Calculated properties

crystal & symmetry & method & result \\
\hline
NiPdGe$_{2}$ & P2$_{1}$/m & r2SCAN & convex hull distance ΔE$_{hull}$ 16 meV atom⁻¹; E$_{coh}$ per atom 4.45 eV per atom; density of states at the Fermi level 0.35 per eV per atom; band value of the electronic specific heat coefficient 3.32 mJ/(mol K²); ρ$_{calc}$ 8.74 g/cm³ \\
Co$_{3}$Se$_{8}$ & R$\bar{3}$ & r2SCAN & convex hull distance ΔE$_{hull}$ 11 meV atom⁻¹; E$_{coh}$ per atom 3.39 eV per atom; density of states at the Fermi level 0.14 per eV per atom; band value of the electronic specific heat coefficient 3.5 mJ/(mol K²); ρ$_{calc}$ 6.73 g/cm³ \\
AlB2-type ZrB2 & P6/mmm & r2SCAN & specific heat c at T = 300 K 0.434 J/(g K); electronic contribution to the heat capacity 0.3 J/(mol K) \\
La$_{2}$NiGa$_{3}$ & Fmmm & r2SCAN & convex hull distance ΔE$_{hull}$ 76 meV atom⁻¹; E$_{coh}$ per atom 4.15 eV per atom; density of states at the Fermi level 0.97 per eV per atom; band value of the electronic specific heat coefficient 13.68 mJ/(mol K²); ρ$_{calc}$ 6.60 g/cm³ \\
LiPd$_{2}$Be$_{15}$ & P$\bar{6}$m2 & r2SCAN, quasi-harmonic to first order, at constant pressure, with the electrons' part, if any & r2SCAN isobaric heat capacity at 300 K 317 J/(mol K) \\
BaMg$_{9}$Zn$_{3}$ & C2/m & r2SCAN & convex hull distance ΔE$_{hull}$ 28 meV atom⁻¹; E$_{coh}$ per atom 1.78 eV per atom; density of states at the Fermi level 0.35 per eV per atom; band value of the electronic specific heat coefficient 10.8 mJ/(mol K²); ρ$_{calc}$ 3.16 g/cm³ \\
La$_{2}$Pt$_{4}$AgGa$_{3}$ & P$\bar{4}$m2 & r2SCAN & convex hull distance ΔE$_{hull}$ 33 meV atom⁻¹; E$_{coh}$ per atom 5.15 eV per atom; density of states at the Fermi level 0.39 per eV per atom; band value of the electronic specific heat coefficient 9.1 mJ/(mol K²); ρ$_{calc}$ 11.57 g/cm³; DFT+SOC formation energy -0.932 eV per atom \\
LaRh2Sn2 & I4/mmm & r2SCAN & convex hull distance ΔE$_{hull}$ 60 meV atom⁻¹; E$_{coh}$ per atom 5.02 eV per atom; density of states at the Fermi level 0.61 per eV per atom; band value of the electronic specific heat coefficient 7.20 mJ/(mol K²); ρ$_{calc}$ 8.73 g/cm³; DFT+SOC formation energy -0.753 eV per atom \\
FeCo8 & I4/mmm & PBEsol+DMFT & γ 106.65 mJ/(mol K²) \\
CaFeOSe & Cmc2$_{1}$ & r2SCAN & constant-volume heat capacity at 50 K 23.6 J/(mol K); constant-volume heat capacity at 100 K 52.8 J/(mol K); constant-volume heat capacity at 200 K 78.0 J/(mol K); constant-volume heat capacity at 298 K 88.0 J/(mol K); constant-volume heat capacity at 600 K 96.4 J/(mol K); constant-volume heat capacity at 1000 K 98.4 J/(mol K) \\
Ba$_{12}$Hf$_{6}$Zr$_{5}$TiO$_{36}$ & Pmmm & r2SCAN, harmonic, at constant volume & lattice specific heat at 298 K in the harmonic approximation (r2SCAN) 1248 J/(mol K) \\
Ca$_{5}$Bi$_{2}$As$_{2}$ & Cmce & r2SCAN+rVV10 & convex hull distance ΔE$_{hull}$ 44 meV atom⁻¹; E$_{coh}$ per atom 3.63 eV per atom; density of states at the Fermi level 0.38 per eV per atom; band value of the electronic specific heat coefficient 8.01 mJ/(mol K²); ρ$_{calc}$ 4.92 g/cm³; DFT+SOC formation energy -1.171 eV per atom \\
CoNbTe2 & Cmce & r2SCAN+rVV10 & convex hull distance ΔE$_{hull}$ 78 meV atom⁻¹; E$_{coh}$ per atom 4.57 eV per atom; density of states at the Fermi level 0.54 per eV per atom; band value of the electronic specific heat coefficient 5.12 mJ/(mol K²); ρ$_{calc}$ 7.44 g/cm³; DFT+SOC formation energy -0.366 eV per atom \\
Co$_{2}$Rh & C2/m & r2SCAN & convex hull distance ΔE$_{hull}$ 10 meV atom⁻¹; E$_{coh}$ per atom 4.98 eV per atom; density of states at the Fermi level 0.78 per eV per atom; band value of the electronic specific heat coefficient 5.55 mJ/(mol K²); ρ$_{calc}$ 10.13 g/cm³ \\
HfZr2Co & Pnma & r2SCAN & convex hull distance ΔE$_{hull}$ 91 meV atom⁻¹; E$_{coh}$ per atom 5.73 eV per atom; density of states at the Fermi level 1.20 per eV per atom; band value of the electronic specific heat coefficient 11.32 mJ/(mol K²); ρ$_{calc}$ 8.78 g/cm³; DFT+SOC formation energy -0.118 eV per atom \\
Pd3Al & R-3m & PBEsol+DMFT & γ 6.060 mJ/(mol K²) \\